First-principles data

compound & space group & system & theory & remark & result & experiment \\
\hline
orthorhombic ordered In$_{0.5}$GaAl$_{0.5}$PN & Pmm2 & - & SCAN & - & density of states within about 0.4 eV of the Fermi energy 0.069 states/eV per atom & - \\
rhombohedral CuRh$_2$Sr & R3m & - & DFT-r2SCAN & - & avg. Bader vol. (Sr) 20.3 Å3; avg. Bader vol. (Rh) 23.3 Å3; avg. Bader vol. (Cu) 17.3 Å3 & - \\
tetragonal Ni$_4$RhSc$_5$ & P4/mmm & - & DFT-r2SCAN & - & reflectance (λ = 450 nm) 35 %; reflectance (λ = 550 nm) 33 %; reflectance (λ = 633 nm) 44 %; reflectance (λ = 650 nm) 47 % & - \\
NaPbYCl6 & P-31c & - & r2SCAN+rVV10 & - & energy separation between the two highest valence bands 0.42 eV & - \\
CaCuZnAl & R3m & - & DFT-r2SCAN & - & bandwidth of hyperbolic dispersion 0.00 eV; average interband ε₂ between 800 and 2500 nm 22 & - \\
montroydite (mercury(II) oxide) & - & strained +3.38% in shear between [100] and [001] & vdW-DF-cx & doubtful: it relaxed to a cell whose proportions differ from the given one's by over 8%; without LO-TO splitting & highest-frequency Γ mode without LO–TO splitting 463 cm⁻¹ & - \\
BaRh3GeB & Cmcm & - & DFT-r2SCAN & - & enthalpy of formation -0.53 eV per atom & - \\
cubic CaCr$_2$Cu$_3$O$_{12}$Sb$_2$ & Pn$\bar{3}$ & - & r2SCAN+U & - & dE_g/dP 2.4 meV/GPa; calculated ∂E$_g$/∂(ln V) -0.51 eV; calculated volume deformation potential of the minimum direct band gap -0.68 eV; d ln M/d ln V 0.29; hydrostatic bulk modulus 210 GPa & - \\
δ′-niobium nitride & - & - & r2SCAN-L & - & density of states within about 0.4 eV of the Fermi energy 0.206 states/eV per atom & - \\
monoclinic F$_2$ILuO$_3$ & C2 & - & DFT-r2SCAN & - & ⟨q$_{Bader}$⟩(Lu) 2.36 e; ⟨q$_{Bader}$⟩(I) 2.80 e; ⟨q$_{Bader}$⟩(O) -1.18 e; ⟨q$_{Bader}$⟩(F) -0.81 e & - \\
tetragonal Ca$_2$Ge$_3$Ni$_4$Pt & P$\bar{4}$m2 & - & DFT-r2SCAN & - & principal EFG component V$_{zz}$ at the Ca site -0.61 ×10²¹ V/m²; EFG asymmetry parameter η at the Ca site 0.33; size of the Ca NMR quadrupolar coupling C$_Q$ 0.599 MHz; highest nuclear quadrupole resonance frequency of calcium 0.127 MHz & - \\
SiS2-type beryllium bromide & - & - & r2SCAN+rVV10 and r2SCAN & - & Froehlich coupling parameter of the electron polaron 0.843; polaronic binding energy of a conduction electron 56 meV; conduction-band polaron mass 0.63 mₑ; Fröhlich electron-phonon coupling parameter for holes 2.07; E$_{bind}$ of the hole polaron 141 meV; mean longitudinal optical phonon energy 66 meV & - \\
tetragonal Au$_2$FeRh & P4mm & - & DFT-r2SCAN & - & free-carrier plasma energy without interband screening 5.71 eV; smallest eigenvalue of the unscreened plasma frequency tensor 5.65 eV; plasmonic figure of merit −ε′/ε″ at 633 nm 0.35; α$_s$ (opaque sample) 32 %; VLT (10 nm film) 20 %; bandwidth of hyperbolic dispersion 0.00 eV & - \\
Ta$_{0.9}$Sc$_{0.1}$O$_{2.4}$ on a gallium nitride substrate & - & - & dielectric-dependent PBE0 & a learned potential made the glass & calculated band gap of the dielectric 5.573 eV & - \\
Pna21 MgSiN2(010) on Pnna GeAsSe(001) & - & - & r2SCAN+rVV10 & - & interface separation energy 0.533 J m⁻²; smallest cross-interface atomic separation 2.69 angstrom; interfacial dipole 0.336 eV & - \\
orthorhombic AgInS$_4$Zr & Imma & - & HSE06+SOC & - & Seebeck coefficient S$_a$ of the undoped material at 900 K -13 uV/K; intrinsic Seebeck coefficient along the b axis at 900 K -419 uV/K; thermopower S (undoped, c direction, 900 K) -439 uV/K & - \\
CePdAs & P63/mmc & - & PET-OMat-S (machine-learned potential) & without LO-TO splitting & highest-frequency Γ mode without LO–TO splitting 213 cm⁻¹ & - \\
rocksaline MgMoN$_2$ & - & interstitial molybdenum & r2SCAN with HSE06 band edges & - & PL band width W(300 K) for hole capture by the 0 state 0.24 eV & - \\
Fe2CoPt3 & P2/m & - & r2SCAN+rVV10 & - & density of states within about 0.2 eV of the Fermi energy 0.603 states/eV per atom; spin polarisation in the vicinity of the Fermi level -57.21 %; largest on-site spin moment 3.338 Bohr magnetons & - \\
cubic aluminum (Al) & Im$\bar{3}$m & pressure: 5 GPa & DFT-r2SCAN & - & lattice parameter a 3.128 angstrom; crystal density 2.929 g/cm3; average nearest-neighbor distance 2.709 angstrom; shortest Al–neighbor distance in the first coordination shell 2.709 angstrom; maximum distance from Al to its first-shell neighbors 2.709 angstrom; relative volume variation -5.260 % & Al (fcc, Fm-3m) at ambient pressure: density = 2.7 g/cm³ \\
amorphous B0.5Ga0.5O1.29N0.14 on InGaP2 & - & - & r2SCAN with hybrid band edges & a learned potential made the glass; this method failed its lab check & conduction-band offset ΔE$_c$ (B$_{0.5}$Ga$_{0.5}$O$_{1.29}$N$_{0.14}$ minus InGaP$_2$) 1.923 eV; valence-band offset ΔE$_v$ (barrier for holes from InGaP$_2$ into B$_{0.5}$Ga$_{0.5}$O$_{1.29}$N$_{0.14}$) 2.654 eV & - \\
hexagonal YZr$_3$ & P6$_3$/mmc & - & DFT-r2SCAN & - & C11 133 GPa; C12 47.0 GPa; C13 46.2 GPa; C33 148 GPa; C44 36.2 GPa & - \\
orthorhombic O$_4$SnZr & Cmmm & pressure: 2 GPa & DFT-PBEsol & - & frequency of the lowest Γ-point optical mode (negative values denote imaginary frequencies) 107.3 cm⁻¹ & - \\
tetragonal MoPd$_4$ & I4/m & under biaxial strain of +3% in the (001) plane & DFT-PBEsol & - & density of states within about 0.2 eV of the Fermi energy 0.787 states/eV per atom; strain energy E$_s$ 18.57 meV atom⁻¹; average in-plane stress (σ$_{xx}$ + σ$_{yy}$)/2 (tensile > 0) 6.422 GPa & - \\